First-principles data

Crystal & Theory & Remark & Result \\
\hline
Mo$_{x}$W$_{1-x}$S$_{2}$ (x = 0.25)/PtSSe van der Waals heterostructure & HSE06 with r2SCAN's spin-orbit shift & - & calculated band gap E$_{g}$ of PtSSe 2.11 eV; calculated band gap E$_{g}$ of Mo$_{0.25}$W$_{0.75}$S$_{2}$ 2.05 eV \\
MgI$_{2}$/WS$_{2}$ van der Waals heterostructure & HSE06 with r2SCAN's spin-orbit shift & - & calculated band gap E$_{g}$ of WS$_{2}$ 2.04 eV; calculated band gap E$_{g}$ of MgI$_{2}$ 4.25 eV \\
SnSb$_{2}$Te$_{4}$/Sb$_{2}$Te$_{3}$ van der Waals heterostructure & HSE06 with r2SCAN's spin-orbit shift & - & calculated band gap E$_{g}$ of Sb$_{2}$Te$_{3}$ 0.718 eV; calculated band gap E$_{g}$ of SnSb$_{2}$Te$_{4}$ 0.585 eV \\
Mo$_{x}$W$_{1-x}$Se$_{2}$ (x = 0.25)/MoSeS van der Waals heterostructure & HSE06 with r2SCAN's spin-orbit shift & - & calculated band gap E$_{g}$ of MoSeS 1.938 eV; calculated band gap E$_{g}$ of Mo$_{0.25}$W$_{0.75}$Se$_{2}$ 1.741 eV \\
PtSe2 on HgI2 & HSE06 with r2SCAN's spin-orbit shift & - & calculated band gap E$_{g}$ of HgI$_{2}$ 2.56 eV; calculated band gap E$_{g}$ of PtSe$_{2}$ 1.74 eV \\
WS2 on Sb2Te3 & HSE06 with r2SCAN's spin-orbit shift & - & calculated band gap E$_{g}$ of Sb$_{2}$Te$_{3}$ 0.718 eV; calculated band gap E$_{g}$ of WS$_{2}$ 2.04 eV \\
PtS$_{2}$/MoTe$_{2}$ van der Waals heterostructure & HSE06 with r2SCAN's spin-orbit shift & - & calculated band gap E$_{g}$ of MoTe$_{2}$ 1.37 eV; calculated band gap E$_{g}$ of PtS$_{2}$ 2.62 eV \\
ZrSSe on Mo0.75W0.25Te2 & HSE06 with r2SCAN's spin-orbit shift & unreliable, as it has next to no gap & calculated band gap E$_{g}$ of Mo$_{0.75}$W$_{0.25}$Te$_{2}$ 1.33 eV; calculated band gap E$_{g}$ of ZrSSe 1.38 eV \\
WTe$_{2}$/MoSeS van der Waals heterostructure & HSE06 with r2SCAN's spin-orbit shift & - & calculated band gap E$_{g}$ of MoSeS 1.94 eV; calculated band gap E$_{g}$ of WTe$_{2}$ 1.14 eV \\
InSe/PdSe$_{2}$ van der Waals heterostructure & HSE06 with r2SCAN's spin-orbit shift & - & calculated band gap E$_{g}$ of PdSe$_{2}$ 2.252 eV; calculated band gap E$_{g}$ of InSe 2.388 eV \\
WSeS/WSSe van der Waals heterostructure & HSE06 with r2SCAN's spin-orbit shift & - & calculated band gap E$_{g}$ of WSSe 1.904 eV; calculated band gap E$_{g}$ of WSeS 1.904 eV \\
GaSe/PtTe$_{2}$ van der Waals heterostructure & HSE06 with r2SCAN's spin-orbit shift & - & calculated band gap E$_{g}$ of PtTe$_{2}$ 0.646 eV; calculated band gap E$_{g}$ of GaSe 2.98 eV \\
MoSeS/MoTe$_{2}$ van der Waals heterostructure & HSE06 with r2SCAN's spin-orbit shift & - & calculated band gap E$_{g}$ of MoTe$_{2}$ 1.37 eV; calculated band gap E$_{g}$ of MoSeS 1.94 eV \\
WTe$_{2}$/Mo$_{x}$W$_{1-x}$Se$_{2}$ (x = 0.75) van der Waals heterostructure & HSE06 with r2SCAN's spin-orbit shift & - & calculated band gap E$_{g}$ of Mo$_{0.75}$W$_{0.25}$Se$_{2}$ 1.776 eV; calculated band gap E$_{g}$ of WTe$_{2}$ 1.139 eV \\
ZrSeS/WSeS van der Waals heterostructure & HSE06 with r2SCAN's spin-orbit shift & - & calculated band gap E$_{g}$ of WSeS 1.90 eV; calculated band gap E$_{g}$ of ZrSeS 1.38 eV \\
PbI$_{2}$/HfSe$_{3}$ van der Waals heterostructure & HSE06 with r2SCAN's spin-orbit shift & - & calculated band gap E$_{g}$ of HfSe$_{3}$ 1.05 eV; calculated band gap E$_{g}$ of PbI$_{2}$ 2.54 eV \\
MoO$_{3}$/HfSe$_{3}$ van der Waals heterostructure & HSE06 with r2SCAN's spin-orbit shift & unreliable, as it has next to no gap & calculated band gap E$_{g}$ of HfSe$_{3}$ 1.053 eV; calculated band gap E$_{g}$ of MoO$_{3}$ 3.037 eV \\
Mo0.25W0.75S2 on PtTeS & HSE06 with r2SCAN's spin-orbit shift & - & calculated band gap E$_{g}$ of PtTeS 1.230 eV; calculated band gap E$_{g}$ of Mo$_{0.25}$W$_{0.75}$S$_{2}$ 2.048 eV \\
BiI$_{3}$/SnSe$_{2}$ van der Waals heterostructure & HSE06 with r2SCAN's spin-orbit shift & - & calculated band gap E$_{g}$ of SnSe$_{2}$ 1.45 eV; calculated band gap E$_{g}$ of BiI$_{3}$ 2.16 eV \\
In2Se3-oct/HfNI van der Waals heterostructure & HSE06 with r2SCAN's spin-orbit shift & unreliable, as it has next to no gap & calculated band gap E$_{g}$ of HfNI 1.37 eV; calculated band gap E$_{g}$ of In$_{2}$Se$_{3}$-oct 1.50 eV \\
SnS/GeSe van der Waals heterostructure & HSE06 with r2SCAN's spin-orbit shift & - & calculated band gap E$_{g}$ of GeSe 1.82 eV; calculated band gap E$_{g}$ of SnS 2.13 eV \\
MoTe$_{2}$/Mo$_{x}$W$_{1-x}$Se$_{2}$ (x = 0.5) van der Waals heterostructure & HSE06 with r2SCAN's spin-orbit shift & - & calculated band gap E$_{g}$ of Mo$_{0.5}$W$_{0.5}$Se$_{2}$ 1.76 eV; calculated band gap E$_{g}$ of MoTe$_{2}$ 1.37 eV \\
LaOBr/ZrNBr van der Waals heterostructure & HSE06 with r2SCAN's spin-orbit shift & - & calculated band gap E$_{g}$ of ZrNBr 2.58 eV; calculated band gap E$_{g}$ of LaOBr 5.54 eV \\
TiNBr on MoSe2 & HSE06 with r2SCAN's spin-orbit shift & unreliable, as it has next to no gap & calculated band gap E$_{g}$ of MoSe$_{2}$ 1.795 eV; calculated band gap E$_{g}$ of TiNBr 1.597 eV \\
ZrSe$_{3}$/Cu$_{2}$WS$_{4}$ van der Waals heterostructure & HSE06 with r2SCAN's spin-orbit shift & - & calculated band gap E$_{g}$ of Cu$_{2}$WS$_{4}$ 2.48 eV; calculated band gap E$_{g}$ of ZrSe$_{3}$ 1.22 eV \\
LaOBr on PtS2 & HSE06 with r2SCAN's spin-orbit shift & - & calculated band gap E$_{g}$ of PtS$_{2}$ 2.62 eV; calculated band gap E$_{g}$ of LaOBr 5.54 eV \\